{"formula": "rhombohedral Ag2 Ba3 Pt7", "sg": "R-3m, rhombohedral", "xc": "r²SCAN", "cell volume V (hexagonal axes) [Å³]": 747.7, "number of formula units Z": 3, "volume per atom [Å³]": 20.77}
{"formula": "orthorhombic Au1 Hf1 In1", "sg": "Cmcm, orthorhombic", "xc": "r²SCAN", "cell volume V (12 atoms) [Å³]": 258.4}
{"formula": "tetragonal Os1 Sb32 Sn16 Zn15", "sg": "P-4, tetragonal", "xc": "PBEsol", "cell volume V [Å³]": 1985, "number of atoms in the cell": 64}
{"formula": "BaGd2ZnO5", "sg": "Pnma", "xc": "r²SCAN", "cell volume V [Å³]": 514.1, "number of formula units Z": 4}
{"formula": "tetragonal Ca1 In1 N1", "sg": "P4/nmm, tetragonal", "xc": "PET-OMat-S (machine-learned potential)", "cell volume V [Å³]": 112.5, "number of atoms in the cell": 6, "volume per atom [Å³]": 18.75}
{"formula": "tetragonal In4 Ir1 Pd3", "sg": "P4/mmm, tetragonal", "xc": "r2SCAN+SOC", "cell volume V [Å³]": 137.9, "number of formula units Z": 1}
{"formula": "rhombohedral Be1 Cu4 Ga3 Li3 Sc4", "sg": "R3m, rhombohedral", "xc": "r²SCAN", "cell volume V (hexagonal axes) [Å³]": 678.1, "number of atoms in the cell": 45}
{"formula": "CsGaS2-mC16", "sg": "C2/c, monoclinic", "xc": "PBE+D3(BJ)", "cell volume V [Å³]": 502.2, "number of atoms in the cell": 16}
{"formula": "rhombohedral Bi", "sg": "R-3m, rhombohedral", "xc": "rSCAN", "cell volume V (hexagonal axes, 6 atoms) [Å³]": 221.3, "volume per atom [Å³]": 36.89}
{"formula": "FeRh3Al2", "sg": "P4/mmm", "xc": "MACE-MPA-0 (machine-learned potential)", "cell volume V [Å³]": 81.48, "number of formula units Z": 1}
{"formula": "orthorhombic Ca1 F1 Lu1 O4 Ti1", "sg": "Pnma, orthorhombic", "xc": "HSE06", "cell volume V [Å³]": 432.6, "number of formula units Z": 4}
{"formula": "monoclinic Ga7 La24 O48 Y1", "sg": "Cm, monoclinic", "xc": "r2SCANh", "cell volume V [Å³]": 2539, "number of formula units Z": 2}
{"formula": "Zr2Pt3", "sg": "Cmcm", "xc": "r²SCAN", "cell volume V [Å³]": 359.9, "number of formula units Z": 4, "volume per atom [Å³]": 17.99}
{"formula": "tetragonal Cd1 Se4 Zn3", "sg": "I-42m, tetragonal", "xc": "HSE06", "cell volume V [Å³]": 391.8, "number of formula units Z": 2}
{"formula": "monoclinic O3 Rh1 Y1", "sg": "C2/c, monoclinic", "xc": "r²SCAN", "cell volume V (40 atoms) [Å³]": 467.2}
{"formula": "cubic Ag12 Ga1 Pt3", "sg": "Im-3m, cubic", "xc": "PET-MAD-S 1.6 (machine-learned potential)", "cell volume V (Z = 2) [Å³]": 537.1, "volume per atom [Å³]": 16.78}
{"formula": "cubic Ni1 O6 Re1 Sr2", "sg": "Fm-3m, cubic", "xc": "PBE", "cell volume V (Z = 4) [Å³]": 502.3}
{"formula": "LaZrNO2", "sg": "I212121", "xc": "SevenNet-0 (machine-learned potential)", "cell volume V (Z = 4) [Å³]": 290.2}
{"formula": "hexagonal Pt4 Re3", "sg": "P63/m, hexagonal", "xc": "r²SCAN", "cell volume V (Z = 2) [Å³]": 208.5}
{"formula": "beta-Ti", "xc": "EAM (force field)", "cell volume V (2 atoms) [Å³]": 35.67}
{"formula": "Pt3SeS3Te2", "sg": "P3m1", "xc": "r2SCAN+D3(BJ)", "cell volume V [Å³]": 186.7, "number of atoms in the cell": 9}
{"formula": "K2TaNbTe4", "sg": "P-6m2", "xc": "r2SCAN+rVV10", "cell volume V [Å³]": 221.5, "number of atoms in the cell": 8}
{"formula": "orthorhombic Cd1 Sb4 Zn1", "sg": "P212121, orthorhombic", "xc": "r²SCAN", "cell volume V [Å³]": 803.3, "number of formula units Z": 4}
{"formula": "PdNiSn6", "sg": "P-1", "xc": "PET-OMat-S (machine-learned potential)", "cell volume V (Z = 1) [Å³]": 196.1, "volume per atom [Å³]": 24.51}